Compound; Space group; Case; Theory; Remark; Result
Ni2Pt6Au; C2/m; -; DFT-r2SCAN; -; "Ni–Pt nearest-neighbor distance 2.61 Å; shortest Pt–Pt bond length 2.71 Å; shortest Au–Au bond length 2.75 Å"
tetragonal HfZrMoGa; P4mm; -; vdW-DF3-opt2; -; E_f -0.36 eV atom⁻¹
Pd5Ag3; Fmmm; -; DFT-r2SCAN; -; bulk elastic modulus 151 GPa
NiSi0.5Ge0.5(10-1)/Si0.5Ge0.5(111), Cl interstitial at the interface; -; 1.88×10¹⁴ cm⁻²; DFT-HSE06; "an idealized interface; the same calculation in r2SCAN failed its lab check"; "electron injection barrier at the contact 0.77 eV; valence-band Schottky barrier 0.15 eV"
triclinic C6H16N2S4W; P-1; -; DFT-HSE06; -; calculated E_gap 3.16 eV
monoclinic LiBH3; C2/m; -; r2SCAN+rVV10; -; magnetic moment 0.00 Bohr magnetons per atom
tetragonal Y4TiIr5; P4/mmm; -; DFT-r2SCAN; -; bulk elastic modulus 153 GPa
cubic In4Au4BiSb3; P-43m; constrained to the In4Ni4BiSb3 lattice; MACE-MPA-0 (machine-learned potential); -; lowest q = 0 optical phonon frequency ν_opt (minus sign if imaginary) 24.08 cm^-1
triclinic C2H8NNaO6P2; P-1; -; r2SCAN and r2SCAN+rVV10; -; "high-frequency dielectric constant 2.46; ε0 − ε∞ 2.01; optical refractive index 1.57; birefringence magnitude 0.047; sub-bandgap reflectance 0.049; electronic dipole polarizability 14.5 Å³ per formula unit"
SnTe3O8; Ia-3; interstitial O, in the growth that favours it most; r2SCAN with HSE06 band edges; -; midgap formation energy 2.14 eV
Mn5Si3; I4mm; -; DFT-r2SCAN; -; bulk elastic modulus 120 GPa
trigonal Ni2In3(0001)/cubic zinc sulfide (110) stack; -; -; r2SCAN+rVV10 with HSE06 band edges; this method failed a lab check: a barrier's change between two metals on one substrate; "n-type Schottky barrier 1.64 eV; p-type Schottky barrier 1.77 eV"